Calculated properties

CaLaIrGe2 [C2/m], 193Ir Mössbauer spectrum; r²SCAN; iridium isomer shift referenced to metallic iridium 0.60 mm/s
YIrSb [#62], Mössbauer hyperfine parameters of 193Ir; r²SCAN; iridium isomer shift referenced to metallic iridium -0.05 mm/s
Mn2FeCo2IrAl2 [#115], Mössbauer hyperfine parameters of 193Ir; r²SCAN; iridium isomer shift referenced to metallic iridium 0.42 mm/s
Bi2IrO6 [#7], Mössbauer hyperfine parameters of 193Ir; r²SCAN; iridium isomer shift referenced to metallic iridium 0.38 mm/s
IrInGa2 [Cmcm], 193Ir Mössbauer spectrum; r²SCAN; iridium isomer shift referenced to metallic iridium -0.18 mm/s
LuIr3B2 [#191], Mössbauer hyperfine parameters of 193Ir; r²SCAN; iridium isomer shift referenced to metallic iridium -0.01 mm/s
Ba4SrIr [C2/m], 193Ir Mössbauer spectrum; r²SCAN; iridium isomer shift referenced to metallic iridium 2.31 mm/s
Fe2IrGa [F-43m], 193Ir Mössbauer spectrum; r²SCAN; iridium isomer shift referenced to metallic iridium 0.15 mm/s; Ir quadrupole splitting 0.00 mm/s
LaTiIr [#129], Mössbauer hyperfine parameters of 193Ir; r²SCAN; iridium isomer shift referenced to metallic iridium 2.66 mm/s
Mg2IrCu [#225], Mössbauer hyperfine parameters of 193Ir; r²SCAN; iridium isomer shift referenced to metallic iridium 0.74 mm/s
Y3IrGa5 [#189], Mössbauer hyperfine parameters of 193Ir; r²SCAN; iridium isomer shift referenced to metallic iridium 0.37 mm/s